Crystal, Symmetry, Functional, Remark, Result
trigonal CoNi2In3, "P-3m1, trigonal", AM05, -, cell volume V 88.59 Å³; number of formula units Z 1; volume per atom 14.76 Å³
L10 iron palladium, -, MEAM (force field), -, unit-cell volume 27.30 Å³; number of formula units Z 1
monoclinic molybdenum pentoxide (Mo2O5), "C2/c, monoclinic", r2SCAN meta-GGA, -, conventional cell volume 323.4 Å³; number of formula units Z 4
HfZrTi2Si2, Cm, vdW-DF-cx, -, volume of the conventional unit cell 204.2 Å³; number of formula units Z 2; volume per atom 17.02 Å³
monoclinic zirconium titanate (ZrTiO4), "P2_1/m, monoclinic", DFT (PBEsol), -, conventional cell volume (12 atoms) 128.5 Å³; volume per atom 10.71 Å³
VTi2C2N, P-3m1, DFT (PBEsol), -, unit cell volume 55.79 Å³; number of formula units Z 1
R-manganese dioxide, -, PBE+D3(BJ), not the ground state, volume of the conventional unit cell (12 atoms) 120.7 Å³
tetragonal AgCo2GaTe4, "I-42m, tetragonal", r2SCAN meta-GGA, not the ground state; doubtful, volume of the unit cell (Z = 2) 417.0 Å³